Crystal	Space group	Theory	Calculated Kane energy of the transition across the least direct gap [eV]
Cu₂ZnGeSe₂S₂	Pmn2₁, #31	r2SCAN	1.15